Pb(OH)Br (space group R3m) by r2SCAN meta-GGA -> unit-cell volume (hexagonal axes, 12 atoms) 243.7 Å³
LaBiAl2O6 (space group P4/mmm) by DFT-LDA -> unit cell volume (10 atoms) 104.1 Å³
Mo₃N₄W (space group P-6m2, hexagonal) by PET-OMat-S (machine-learned potential) -> cell volume 81.75 Å³, number of atoms in the cell 8
NiAu2Zn (space group I-4m2) by DFT (PBEsol) -> unit cell volume 115.6 Å³, number of atoms in the cell 8, volume per atom 14.46 Å³
CoIr (space group P-6m2, hexagonal) by r2SCAN meta-GGA -> unit cell volume (Z = 1) 25.78 Å³
AlO₆Sc₃ (space group R-3, rhombohedral) by r2SCAN meta-GGA -> conventional cell volume (hexagonal axes, 60 atoms) 658.8 Å³
Al₇As₁₄Ga₈Ge₂Si (space group Fmm2, orthorhombic) by r2SCAN meta-GGA -> unit cell volume 2915 Å³, number of formula units Z 4
AlAuS₂ (space group R-3m, rhombohedral) by r2SCAN+rVV10 -> unit cell volume (hexagonal axes) 229.2 Å³, number of formula units Z 3, volume per atom 19.10 Å³
Ge₃Sn (space group R3m, rhombohedral) by DFT-LDA -> cell volume (hexagonal axes, 12 atoms) 295.0 Å³
Mg16PdAl12 (space group R3m) by r2SCAN meta-GGA -> volume of the unit cell (hexagonal axes, 87 atoms) 1682 Å³
Be₂Cd₃SSe₄ (space group I-4m2, tetragonal) by DFT (PBEsol) -> conventional cell volume (20 atoms) 450.9 Å³
Bi₂FeO₆Ti (space group Amm2, orthorhombic) by MACE-MPA-0 (machine-learned potential) -> unit cell volume (20 atoms) 319.8 Å³
Na4PbGe2Se6 (space group C2) by r2SCAN+rVV10 -> unit-cell volume (26 atoms) 658.3 Å³
Sc2PCl2Br (space group P2/m) by PET-OMat-S+D3(BJ) (machine-learned potential) -> cell volume (Z = 2) 324.7 Å³, volume per atom 27.06 Å³
CaCu₂Se₄Si (space group I-42m, tetragonal) by r2SCANh -> unit-cell volume 368.8 Å³, number of atoms in the cell 16
Pd₂Te₃ (space group R-3, rhombohedral) by DFT (PBEsol) -> unit cell volume (hexagonal axes) 701.7 Å³, number of formula units Z 6
Hf2Pt2S3Se5 (space group P3m1) by r2SCAN+D3(BJ) -> unit cell volume 268.5 Å³, number of formula units Z 1, volume per atom 22.38 Å³
B₆₆Ba₁₃ (space group P4/mmm, tetragonal) by r2SCAN+rVV10 -> volume of the unit cell 956.7 Å³, number of formula units Z 1, volume per atom 12.11 Å³
Ba₂O₃Zn (space group P-3m1, trigonal) by r2SCAN meta-GGA -> unit cell volume 101.9 Å³, number of formula units Z 1
B₃IrTa₃ (space group Cmcm, orthorhombic) by DFT (PBE) -> unit cell volume 333.2 Å³, number of formula units Z 4
Ga₈S₇Se (space group P3m1, trigonal) by PET-OMAD-S+D3(BJ) (machine-learned potential) -> unit cell volume 329.0 Å³, number of formula units Z 1
B₄Mn₃Mo (space group Pm, monoclinic) by r2SCAN meta-GGA -> unit cell volume (8 atoms) 72.80 Å³
CdHg₄S₅ (space group I-4, tetragonal) by Stillinger-Weber (force field) -> cell volume V 501.4 Å³, number of formula units Z 2
C₂GaPTi₄ (space group P-6m2, hexagonal) by HISS -> volume of the conventional unit cell 102.3 Å³, number of atoms in the cell 8
MgNiSn (space group F-43m, cubic) by r2SCAN meta-GGA -> cell volume (Z = 4) 223.1 Å³
IrS₆Sn₂Tl (space group P6₃/mcm, hexagonal) by r2SCAN meta-GGA -> conventional cell volume (Z = 2) 551.6 Å³
AlIn₄P₄Sb (space group Imm2, orthorhombic) by GFN1-xTB (tight binding) -> cell volume V 528.8 Å³, number of formula units Z 2
Hf₂Sn (space group I4/mcm, tetragonal) by DFT (PBEsol) -> cell volume (12 atoms) 258.2 Å³, volume per atom 21.51 Å³
BiInNi₃ (space group P-6m2, hexagonal) by DFT (PBE) -> conventional cell volume (5 atoms) 83.67 Å³
Al₆FeGe₄S₁₂ (space group I-43m, cubic) by r2SCAN+rVV10 -> cell volume V (46 atoms) 1049 Å³
Mg5Se3 (space group Cmcm) by r2SCAN+rVV10 -> unit cell volume 3379 Å³, number of atoms in the cell 160
B₂CRh₂Y (space group Fmmm, orthorhombic) by PET-MAD-S 1.6 (machine-learned potential) -> unit-cell volume (24 atoms) 295.0 Å³